Formula	Space group	Functional	Cell volume V (4 atoms) [Å³]
HfNbCN	P4/mmm, #123	PET-OMat-S (machine-learned potential)	46.42